Calculated properties

rev-vdW-DF2 gives S2 Se2 Te2 Ti3 [No. 12] a conventional cell volume (Z = 2) of 417.4 Å³.